We ran GGA-PBE on TmV4Al8 [I4/mmm] and found that its volume of the unit cell (26 atoms) is 429.8 Å³. When Tl4CdI6 [P4/mnc] is calculated with HSEsol, the unit cell volume is 798.6 Å³ and the number of atoms in the cell is 22. When CaGeO3 (calcium metagermanate) [Cmcm] is calculated with r²SCAN, the cell volume V is 208.0 Å³ and the number of formula units Z is 4. When Sc6InN7 [Immm] is calculated with HSE, the cell volume (28 atoms) is 321.4 Å³. When In4PAsBiSb [Pm] is calculated with optPBE-vdW, the unit cell volume is 266.6 Å³, the number of formula units Z is 1 and the volume per atom is 33.32 Å³. We ran r²SCAN on K4AgCl5 [I4] and found that its unit cell volume (Z = 2) is 580.3 Å³. When Li2MoNi3O8 [P63mc] is calculated with PBE+U, the unit cell volume (28 atoms) is 285.0 Å³. We ran GGA-PBEsol on Y3Sn7 [Cmmm] and found that its unit-cell volume (20 atoms) is 501.7 Å³ and its volume per atom is 25.08 Å³. We ran HSE on Ca2Ga2O5 [Pbca] and found that its unit cell volume is 921.6 Å³ and its number of formula units Z is 8. When FeTe2 [P63/mmc] is calculated with DFT-LDA, the unit cell volume (6 atoms) is 138.3 Å³ and the volume per atom is 23.05 Å³. When Zr6AlGaSe2 [Amm2] is calculated with r2SCAN+SOC, the volume of the conventional unit cell is 426.8 Å³ and the number of atoms in the cell is 20. When V2Pd13 [P-1] is calculated with r²SCAN, the unit-cell volume (15 atoms) is 220.3 Å³.